r2SCAN+rVV10 run on LiPaS3 in No. 12 finished: electron band mass = 13.00 m0
SCAN+rVV10 run on Zr2Ir2BiSb in P-4m2 finished: electron band mass = 0.17 m0
r²SCAN run on IInO6Sr in No. 163 finished: electron band mass = 0.50 m0
r2SCAN+U run on Fe3Cm(BO3)4 in No. 155 finished: electron band mass = 40.00 m0
TASK run on Se2Si in No. 164, biaxially strained by +2.25% in the (0001) plane, cell otherwise fixed finished: electron band mass = 0.36 m0
rSCAN run on BrF6Na in No. 166 (remark: doubtful) finished: electron band mass = 2.89 m0
AM05 run on HgS2TeZn2 in No. 119, at 6 gigapascals finished: electron band mass = 0.10 m0
HSE run on BeCdO4Si in No. 82, in the BeCdGeO4 lattice finished: electron band mass = 0.43 m0
r²SCAN run on Al4B6O15 in R3 finished: electron band mass = 0.62 m0
r²SCAN run on RbScCr2O8 in C2/m finished: electron band mass = 1.80 m0
r2SCAN+rVV10 run on Ba4Bi2O in No. 107 finished: electron band mass = 0.24 m0
r²SCAN run on AgPS3 in No. 12 finished: electron band mass = 1.40 m0